Formula  System  Method  Mean relative phonon linewidth at 300 K (BTE, r2SCAN, one element's mass changed) [%]  off-diagonal share of the phonon thermal conductivity at 300 K from r2SCAN Boltzmann transport with one atomic species assigned a different mass [%]  r2SCAN BTE 4ph share of heat-carrying phonon scattering at T = 300 K with mass substitution on one element [%]  Mean free path above which phonons carry half of the heat at 300 K (Boltzmann transport equation, r²SCAN, altered mass for one element) [nm]
β-AuSe  temperature: 300, mass of: Se, mass: 197.0  Boltzmann equation in r2SCAN+rVV10, with Se's mass set to 197  0.85  0.36  12.0  46.2